{"compound": "Cs₂CuBrCl₆", "space_group": "I4/mmm", "method": "DFT (r2SCAN)", "unit cell volume (Z = 2) [Å³]": 612.9}
{"compound": "perovskite SrTaNO₂", "method": "DFT (PBEsol)", "unit cell volume (20 atoms) [Å³]": 255.6, "volume per atom [Å³]": 12.78}
{"compound": "InGaSe2", "space_group": "P63mc", "method": "RPBE+D3", "unit cell volume [Å³]": 222.3, "number of formula units Z": 2, "volume per atom [Å³]": 27.79}
{"compound": "AlN", "space_group": "Fm-3m", "method": "optB86b-vdW", "unit cell volume [Å³]": 66.75, "number of formula units Z": 4, "volume per atom [Å³]": 8.344}
{"compound": "Ag₂CdGeS₂Se₂", "space_group": "Fmm2", "method": "hybrid DFT (HSE06)", "unit cell volume [Å³]": 796.3, "number of atoms in the cell": 32}
{"compound": "Mg₃HgSe₄", "space_group": "Pm3̄m", "method": "r²SCAN+rVV10", "unit cell volume [Å³]": 170.3, "number of formula units Z": 1}
{"compound": "Ti12PdZn3", "space_group": "P4/mmm", "method": "DFT (r2SCAN)", "unit cell volume (Z = 1) [Å³]": 259.4}
{"compound": "Na₂NiAs₂", "space_group": "Cmcm", "method": "DFT (LDA)", "unit cell volume [Å³]": 380.0, "number of formula units Z": 4}